Crystal & Symmetry & Method & Result \\
\hline
dyscrasite (Ag3Sb) & Pmm2 & LDA & volume of the conventional unit cell 73.64 Å³; number of formula units Z 1 \\
ScGa3O6 & P2_1/m & r2SCAN & volume of the conventional unit cell (Z = 2) 222.6 Å³ \\